| Compound | Symmetry | Functional | Result |
|---|---|---|---|
| CsTlN2O6 | C2/c, monoclinic | r²SCAN | 2p orbital population per N atom (occupied states) 1.8; centre of gravity of the occupied N 2p states with respect to the top of the valence band -7.65 eV; 2p orbital population per O atom (occupied states) 4.5; centre of gravity of the occupied O 2p states with respect to the top of the valence band -2.97 eV |
| PdRh5Y6 | Cmmm, orthorhombic | r²SCAN | 4d orbital population per Y atom (occupied states) 2.0; occupied Y 4d band center relative to the Fermi level -2.56 eV; 4d orbital population per Rh atom (occupied states) 8.4; occupied Rh 4d band center relative to the Fermi level -2.47 eV; 4d orbital population per Pd atom (occupied states) 9.3; occupied Pd 4d band center relative to the Fermi level -3.56 eV |
| SnZn5La6 | Cmmm, orthorhombic | r²SCAN | 5d orbital population per La atom (occupied states) 2.6; occupied La 5d band center relative to the Fermi level -1.56 eV; 4f orbital population per La atom (occupied states) 0.2; occupied La 4f band center relative to the Fermi level -0.93 eV; 3d orbital population per Zn atom (occupied states) 9.9; occupied Zn 3d band center relative to the Fermi level -7.12 eV |
| Au2Co2La5 | P-1, triclinic | r²SCAN | 5d orbital population per La atom (occupied states) 2.3; occupied La 5d band center relative to the Fermi level -1.77 eV; 4f orbital population per La atom (occupied states) 0.2; occupied La 4f band center relative to the Fermi level -1.42 eV; 3d orbital population per Co atom (occupied states) 7.8; occupied Co 3d band center relative to the Fermi level -1.90 eV |
| VBaOF4 | Pca2_1, orthorhombic | r²SCAN+U | 5p orbital population per Ba atom (occupied states) 6.0; centre of gravity of the occupied Ba 5p states with respect to the top of the valence band -10.95 eV; 3d orbital population per V atom (occupied states) 2.8; centre of gravity of the occupied V 3d states with respect to the top of the valence band -3.66 eV; 2p orbital population per O atom (occupied states) 4.8; centre of gravity of the occupied O 2p states with respect to the top of the valence band -3.67 eV |
| Hf3Rh4Ge2Si2 | Immm | r²SCAN | 5d orbital population per Hf atom (occupied states) 3.0; occupied Hf 5d band center relative to the Fermi level -2.87 eV; 4d orbital population per Rh atom (occupied states) 8.3; occupied Rh 4d band center relative to the Fermi level -3.23 eV; 4s orbital population per Ge atom (occupied states) 1.3; occupied Ge 4s band center relative to the Fermi level -9.57 eV |
| AlNa3P3O9N | P2_13, cubic | r²SCAN | 2p orbital population per N atom (occupied states) 4.4; centre of gravity of the occupied N 2p states with respect to the top of the valence band -4.21 eV |
| Cs3AcNp2O9 | P-3m1 | r²SCAN+U | 6d orbital population per Np atom (occupied states) 1.7; centre of gravity of the occupied Np 6d states with respect to the top of the valence band -2.85 eV; 5f orbital population per Np atom (occupied states) 3.5; centre of gravity of the occupied Np 5f states with respect to the top of the valence band -1.35 eV; 2p orbital population per O atom (occupied states) 4.7; centre of gravity of the occupied O 2p states with respect to the top of the valence band -1.67 eV |
| InCr4GeC2 | P-6m2, hexagonal | r²SCAN | 4s orbital population per Ge atom (occupied states) 1.5; occupied Ge 4s band center relative to the Fermi level -8.89 eV; 4p orbital population per Ge atom (occupied states) 2.8; occupied Ge 4p band center relative to the Fermi level -3.56 eV; 2p orbital population per C atom (occupied states) 3.3; occupied C 2p band center relative to the Fermi level -4.53 eV |
| K3EuGe3O10H2 | Pnma, orthorhombic | r²SCAN | 4s orbital population per Ge atom (occupied states) 0.6; centre of gravity of the occupied Ge 4s states with respect to the top of the valence band -7.34 eV; 4p orbital population per Ge atom (occupied states) 1.0; centre of gravity of the occupied Ge 4p states with respect to the top of the valence band -4.19 eV; 2p orbital population per O atom (occupied states) 5.0; centre of gravity of the occupied O 2p states with respect to the top of the valence band -2.56 eV |
| La4ZnGaO | Cmcm | r²SCAN | 5d orbital population per La atom (occupied states) 2.1; occupied La 5d band center relative to the Fermi level -1.86 eV; 4f orbital population per La atom (occupied states) 0.2; occupied La 4f band center relative to the Fermi level -1.88 eV; 3d orbital population per Zn atom (occupied states) 9.9; occupied Zn 3d band center relative to the Fermi level -7.44 eV |
| HfSc4N5 | Immm, orthorhombic | r²SCAN | 3d orbital population per Sc atom (occupied states) 1.5; occupied Sc 3d band center relative to the Fermi level -3.98 eV; 5d orbital population per Hf atom (occupied states) 2.1; occupied Hf 5d band center relative to the Fermi level -4.77 eV; 2p orbital population per N atom (occupied states) 4.2; occupied N 2p band center relative to the Fermi level -4.24 eV |
| GaBaAsO | P6_3mc, hexagonal | r²SCAN | 4s orbital population per As atom (occupied states) 1.6; centre of gravity of the occupied As 4s states with respect to the top of the valence band -9.90 eV; 4p orbital population per As atom (occupied states) 4.0; centre of gravity of the occupied As 4p states with respect to the top of the valence band -1.67 eV; 2p orbital population per O atom (occupied states) 5.1; centre of gravity of the occupied O 2p states with respect to the top of the valence band -2.84 eV |
| BaZnBO3F | P-6, hexagonal | r²SCAN | 5p orbital population per Ba atom (occupied states) 5.9; centre of gravity of the occupied Ba 5p states with respect to the top of the valence band -10.62 eV; 3d orbital population per Zn atom (occupied states) 9.9; centre of gravity of the occupied Zn 3d states with respect to the top of the valence band -4.05 eV; 2p orbital population per B atom (occupied states) 1.1; centre of gravity of the occupied B 2p states with respect to the top of the valence band -4.09 eV |
| Ga2Ni9As | P4/mmm, tetragonal | r²SCAN | 4s orbital population per As atom (occupied states) 1.7; occupied As 4s band center relative to the Fermi level -12.59 eV; 4p orbital population per As atom (occupied states) 3.7; occupied As 4p band center relative to the Fermi level -5.80 eV |
| Sn2Li7 | Cmmm, orthorhombic | r²SCAN | 5s orbital population per Sn atom (occupied states) 1.5; occupied Sn 5s band center relative to the Fermi level -7.21 eV; 5p orbital population per Sn atom (occupied states) 4.1; occupied Sn 5p band center relative to the Fermi level -1.80 eV |